DFT results

According to DFT-LDA, Au2CuZn (space group P4/mmm) has a unit cell volume of 57.58 Å³, a number of formula units Z of 1 and a volume per atom of 14.40 Å³.
According to CHGNet 0.3.0+D3(BJ) (machine-learned potential), C₁₈H₁₀Cl₂ (space group #2) (remark: doubtful: it relaxed to a cell whose proportions differ from the given one's by over 8%) has a unit cell volume (60 atoms) of 629.0 Å³ and a volume per atom of 10.48 Å³.
At the HSE06 hybrid DFT level, NbPt₂ (space group #71) shows a unit-cell volume of 93.80 Å³, a number of formula units Z of 2 and a volume per atom of 15.63 Å³.
According to OFR2, WCd6 (space group Fm-3m) has a conventional cell volume (28 atoms) of 587.6 Å³.
According to r2SCAN+rVV10, Mn₄SnTe₈ (space group #166) has a volume of the unit cell (hexagonal axes, Z = 3) of 1133 Å³.
At the r2SCAN+rVV10 level, KLi(NO₃)₂ (space group #148) shows a unit cell volume (hexagonal axes, 30 atoms) of 363.3 Å³.
At the LAK level, SrScPO (space group Pmc21) shows a unit-cell volume (8 atoms) of 194.7 Å³ and a volume per atom of 24.34 Å³.
At the DFT (PBE) level, Ca3SiO (space group Pm-3m) shows a unit cell volume of 104.9 Å³ and a number of formula units Z of 1.
According to MACE-MPA-0 (machine-learned potential), HfSn₃O₈ (space group #6) has a conventional cell volume of 169.5 Å³ and a number of atoms in the cell of 12.
According to r2SCAN meta-GGA, Sn₃Ge₂Si₇ (space group #8) has a conventional cell volume of 569.1 Å³ and a number of atoms in the cell of 24.
According to MS0, TiPTe (space group #71) has a unit cell volume (Z = 4) of 222.5 Å³.
According to MACE-MPA-0 (machine-learned potential), BaCa₂CuSnSiO₈ (space group #143) has a conventional cell volume (14 atoms) of 196.7 Å³ and a volume per atom of 14.05 Å³.
At the MACE-MPA-0 (machine-learned potential) level, RuAl₂ (space group #139) shows a cell volume V (6 atoms) of 82.72 Å³.
At the DFT (PBEsol) level, In₆PSb₂As₃ (space group #5) shows a conventional cell volume (Z = 2) of 712.9 Å³.
At the r2SCAN meta-GGA level, Ni₄P₅S₃ (space group #146) shows a cell volume (hexagonal axes) of 502.6 Å³ and a number of formula units Z of 3.
At the MACE-MPA-0 (machine-learned potential) level, ScCu₃In₂O₆ (space group #12) shows a conventional cell volume (24 atoms) of 335.4 Å³.
According to r2SCAN meta-GGA, CoIr₂Al₄ (space group #12) has a volume of the unit cell of 202.0 Å³, a number of formula units Z of 2 and a volume per atom of 14.43 Å³.
At the DFT (PBE) level, NaBiO₂ (space group #15) shows a unit cell volume of 258.2 Å³, a number of atoms in the cell of 16 and a volume per atom of 16.14 Å³.
At the rev-vdW-DF2 level, NbVI₆ (space group #162) shows a unit cell volume of 277.2 Å³, a number of formula units Z of 1 and a volume per atom of 34.66 Å³.
According to r2SCAN meta-GGA, Ti₄Ta₄C₅N₃ (space group #166) has a conventional cell volume (hexagonal axes, 48 atoms) of 500.2 Å³.
According to DFT (PBEsol), HfTiWCu (space group #44) has a cell volume of 127.3 Å³ and a number of formula units Z of 2.
At the r2SCAN+rVV10 level, Sc₂MgPo₂Te₂ (space group #166) shows a unit cell volume (hexagonal axes, Z = 3) of 637.8 Å³ and a volume per atom of 30.37 Å³.
According to r2SCAN meta-GGA, CaAlO(BO₃) (space group #37) has a unit cell volume (56 atoms) of 722.4 Å³.
At the PET-OMat-S (machine-learned potential) level, Ir₃Cu₄Al₃ (space group #10) shows a cell volume V of 140.0 Å³, a number of formula units Z of 1 and a volume per atom of 14.00 Å³.